Calculated properties

crystal & symmetry & case & method & result \\
\hline
GdScO3 & Pnma & face: (1 0 1) & a learned potential, on slabs that it relaxed and DFT didn't & ⟨γ⟩_Wulff (MLIP-relaxed slabs, not DFT-relaxed) 1.58 J/m²; fractional contribution of the dominant facet family to the Wulff surface area, using MLFF-relaxed rather than DFT-relaxed slabs 57 %; Wulff shape flatness (MLIP-relaxed slabs, no DFT relaxation) 1; equilibrium crystal shape (ECS) elongation from MLFF-relaxed slabs without DFT relaxation 1.07; sphericity Ψ of the Wulff construction from slabs optimized with a machine-learned interatomic potential and not with DFT 0.933; area fraction of {101} facets in the Wulff shape (MLIP-relaxed slabs, no DFT relaxation) 0.00 % \\
AsGe8Sn & R-3m, No. 166 & - & a learned potential, on slabs that it relaxed and DFT didn't & ⟨γ⟩_Wulff (MLIP-relaxed slabs, not DFT-relaxed) 0.59 J/m²; fractional contribution of the dominant facet family to the Wulff surface area, using MLFF-relaxed rather than DFT-relaxed slabs 64 %; Wulff shape flatness (MLIP-relaxed slabs, no DFT relaxation) 3.37; equilibrium crystal shape (ECS) elongation from MLFF-relaxed slabs without DFT relaxation 1; sphericity Ψ of the Wulff construction from slabs optimized with a machine-learned interatomic potential and not with DFT 0.72 \\
Cu2CdGeO4 & I-42m & face: (0 0 1) & a learned potential, on slabs that it relaxed and DFT didn't & ⟨γ⟩_Wulff (MLIP-relaxed slabs, not DFT-relaxed) 0.64 J/m²; fractional contribution of the dominant facet family to the Wulff surface area, using MLFF-relaxed rather than DFT-relaxed slabs 37 %; Wulff shape flatness (MLIP-relaxed slabs, no DFT relaxation) 1.27; equilibrium crystal shape (ECS) elongation from MLFF-relaxed slabs without DFT relaxation 1; sphericity Ψ of the Wulff construction from slabs optimized with a machine-learned interatomic potential and not with DFT 0.86; area fraction of {001} facets in the Wulff shape (MLIP-relaxed slabs, no DFT relaxation) 30 % \\
Cs2Ge3Te4 & P-3, No. 147 & - & a learned potential, on slabs that it relaxed and DFT didn't & ⟨γ⟩_Wulff (MLIP-relaxed slabs, not DFT-relaxed) 0.21 J/m²; fractional contribution of the dominant facet family to the Wulff surface area, using MLFF-relaxed rather than DFT-relaxed slabs 41 %; Wulff shape flatness (MLIP-relaxed slabs, no DFT relaxation) 1; equilibrium crystal shape (ECS) elongation from MLFF-relaxed slabs without DFT relaxation 1.02; sphericity Ψ of the Wulff construction from slabs optimized with a machine-learned interatomic potential and not with DFT 0.95 \\